Cu23Ag17 in P1, no. 1 / r²SCAN / formation enthalpy: 0.12 eV atom⁻¹
CdZnSn2Sb4 in I-4 / r2SCAN+rVV10 / square root of the per-axis mean-square displacement (MSD) of Cd at 298 K: 0.141 Å / square root of the per-axis mean-square displacement (MSD) of Zn at 298 K: 0.135 Å / square root of the per-axis mean-square displacement (MSD) of Sn at 298 K: 0.117 Å / square root of the per-axis mean-square displacement (MSD) of Sb at 298 K: 0.117 Å
Hf4RhGa3 in Pmm2 / r²SCAN / Drude plasma energy ħΩ_p: 3.45 eV / Fermi velocity vF (rms): 4.06 ×10⁵ m/s / resistivity–mean free path product (ρλ): 17.5 ×10⁻¹⁶ Ω m² / plasma frequency along the direction where it is lowest: 2.14 eV / maximum plasma frequency: 4.11 eV / ρ0λ along the best axis: 12.8 ×10⁻¹⁶ Ω m²
Sc4MoAl3 in I4/mmm, no. 139 / r²SCAN / NN Sc–Al separation: 2.88 Å / NN Sc–Mo separation: 2.88 Å
KMnW2O8 in C2/m, no. 12 / r2SCAN+U / electron DOS effective mass: 21 m0 / effective density of states in the conduction band at room temperature: 2.5e+21 cm⁻³ / energy of the next same-spin conduction band above the lowest conduction band: 1.66 eV / hole mass: 7.0 m0 / density of states effective mass of holes: 10 m0 / effective DOS Nv (T = 300 K): 8.2e+20 cm⁻³
NiPtO4 in Cmmm, no. 65 / r2SCAN+U / Drude plasma energy ħΩ_p: 0.78 eV / Fermi velocity vF (rms): 2.59 ×10⁵ m/s / resistivity–mean free path product (ρλ): 229 ×10⁻¹⁶ Ω m² / plasma frequency along the direction where it is lowest: 0.35 eV / maximum plasma frequency: 0.99 eV / ρ0λ along the best axis: 147 ×10⁻¹⁶ Ω m²
Mg6RhPd2 in P-3m1 / r²SCAN / Rh-site Vzz: 0.94 ×10²¹ V/m² / quadrupole asymmetry parameter for rhodium: 0.00 / Pd-site Vzz: -1.49 ×10²¹ V/m² / quadrupole asymmetry parameter for palladium: 0.00 / size of the Pd NMR quadrupolar coupling CQ: 23.9 MHz / highest-frequency Pd NQR line: 7.16 MHz
LaAg3P2S8 in C2/c / r²SCAN / ratio of bulk modulus to shear modulus: 3.41 / longitudinal sound velocity: 3.65 km/s / transverse sound velocity: 1.68 km/s / Debye-averaged speed of sound: 1.89 km/s / ΘD: 197 K / κ_min: 0.48 W m⁻¹ K⁻¹
La4Ga2Sn5 in P2/m, no. 10 / Eliashberg theory (on r2SCAN's linear response, with PBEsol's spin-orbit correction) / electronic heat capacity coefficient calculated with r2SCAN, after any correction for spin-orbit interaction: 10.71 mJ/(mol K²) / anisotropic Eliashberg Tc (r2SCAN, with any spin-orbit correction): 0.1 K / λe-ph: 0.38 / superconducting transition temperature from isotropic Eliashberg theory: 0.0 K / λ × mean-squared phonon energy from r2SCAN (SOC correction included, if any): 42 meV² / ω_log (r2SCAN, with any SOC correction): 7.8 meV
P63/mmc BN(0001) on P2/c GdTaO4(010) / r2SCAN+rVV10 with HSE06 band edges (remark: 4f levels left out) / valence band step from GdTaO4 to BN: 1.67 eV / conduction band step from GdTaO4 to BN: 1.59 eV
InxAl1−xN (x = 0.25)/AlxGa1−xN (x = 0.8125) heterojunction on a (0001) GaN substrate / HSE06 + spin-orbit coupling / conduction band step from In0.25Al0.75N to Al0.8125Ga0.1875N: 0.905 eV / computed Eg(In0.25Al0.75N): 3.569 eV / computed Eg(Al0.8125Ga0.1875N): 4.669 eV
AgCuCdSiTe4 in I-4, no. 82, (103) surface, Te-terminated, with Si beneath, from the bulk band edges / r2SCAN+rVV10 / surface ionization potential: 4.99 eV
MgRhGe in I4/mmm, no. 139 / r²SCAN / cell volume per atom: 17.0 A^3/atom
SrNiCuSi in P-6m2, no. 187, (11-20) surface, slab thickness = 8.1 Å / GGA-PBEsol / work function Φ: 3.50 eV
Ba2CoO4 in P21/c / r²SCAN / bulk modulus B: 64 GPa
ZrCuAgZn in F-43m / r²SCAN / unscreened Drude ħω_p: 4.39 eV / lowest-energy plasmon: 13.69 eV / plasmonic figure of merit −ε′/ε″ at 633 nm: 0.03 / fraction of incident sunlight absorbed by an opaque specimen: 47 % / fraction of daylight transmitted by a 10-nm-thick film: 35 % / ⟨ε2^inter⟩ (800–2500 nm): 27